Calculations on RbTmSeS in R3m with r²SCAN+rVV10 yield a volume of 27.6 Å³/atom. With r²SCAN+U, we obtain for BaMgCo2F8 in P-1 an elastic constant (C24) of 12.8 GPa, an elastic constant (C25) of 0.2 GPa, an elastic constant (C26) of 18.9 GPa, an elastic constant (C34) of 13.8 GPa, an elastic constant (C35) of -4.1 GPa and an elastic constant (C36) of 6.5 GPa. With DFT-PBEsol, we obtain for a neutral Yb vacancy in YbNiSb in F-43m (24-atom cell) a spin polarisation near the Fermi level of -21.32 % and a largest spin moment on one atom of 0.307 μB. With DFT-r2SCAN, we obtain for tetragonal Ni8Ir in I4/mmm, tetragonal a volume of 11.0 Å³/atom. With r²SCAN+U+rVV10, we obtain for monoclinic GaTiI4 in C2/m, monoclinic a quadrupole coupling size (Ti) of 26.0 MHz and a highest NQR line (Ti) of 5.57 MHz. With DFT-r2SCAN, we obtain for hexagonal Sc2TaB6 in P6/mmm, hexagonal a shear modulus of 239 GPa and a Young's modulus of 533 GPa. With DFT-HSE06, we obtain for monoclinic ordered Hf0.5Zr0.5Si2C3 in Cm, monoclinic (-1% (001) biaxial strain) a volume of 11.9 Å³/atom. With DFT-r2SCAN, we obtain for monoclinic Zr2NiP in P2_1/m, monoclinic an elastic constant (C11) of 298 GPa, an elastic constant (C12) of 105 GPa, an elastic constant (C13) of 96.3 GPa, an elastic constant (C22) of 279 GPa, an elastic constant (C23) of 116 GPa and an elastic constant (C33) of 252 GPa. Calculations on CsRb3Se2 in Pmc21 (at 300 K) with r²SCAN+rVV10 yield a median free path (heat carriers) of 4.9 nm, a median speed (heat carriers) of 1.2 km/s and a median lifetime (heat carriers) of 4.0 ps. Calculations on the neutral point defect Rb_{i} in tetragonal RbCl2 in I4/mmm, tetragonal (supercell of 30 atoms, under rubidium-rich conditions) with DFT-PBEsol yield a defect formation energy of -1.51 eV. With DFT-r2SCAN, we obtain for tetragonal FeCo2Zn in P4/mmm, tetragonal a field gradient Vzz (Fe) of 0.64 ×10²¹ V/m², a field gradient's asymmetry (Fe) of 0.00, a field gradient Vzz (Co) of 2.24 ×10²¹ V/m², a field gradient's asymmetry (Co) of 0.00, a quadrupole coupling size (Co) of 22.7 MHz and a highest NQR line (Co) of 4.87 MHz. Calculations on the junction between KNbO3 and BiY0.75Al0.25O3 on a (001) NdScO3 substrate with a dielectric-dependent hybrid with spin–orbit coupling yield a hole barrier from the first layer into the second of -0.916 eV, a calculated first layer's gap of 2.86 eV and a calculated second layer's gap of 3.57 eV.